Calculated properties

| Crystal | Theory | Separation work [J/m2] | Shortest interatomic distance across the interface [angstrom] | Potential step due to the interface dipole [eV] |
|---|---|---|---|---|
| P21/m ZrS3(001) on I41/amd ZrSiO4(110) | r²SCAN+rVV10 | 0.24 | 3.16 | -0.05 |